DFT results

Formula, Space group, Functional, net magnetic moment μ [Bohr magnetons per atom]
Br4Pt, "P2/c, monoclinic", r2SCAN+rVV10, 0.00
Cl6In2Ti, "Fm-3m, cubic", DFT (PBE), 0.00
As3Co5La, "Cmcm, orthorhombic", r2SCAN meta-GGA, 0.58
Cl8S, "P1, triclinic", HSE06+D3, 0.00
CsF6HgSc, "Pmmm, orthorhombic", r2SCAN+rVV10, 0.00
As2InLiSr, "I-4m2, tetragonal", r2SCAN meta-GGA, 0.00
Zr2Ta3Al, R-3c, r2SCAN meta-GGA, 0.00
Al2RhSr, "Cmcm, orthorhombic", DFT (PBE), 0.00